As2 Co1 Fe1 Rb1 (I-4m2, no. 119)
functional: r2SCAN
formation enthalpy: -0.36 eV/atom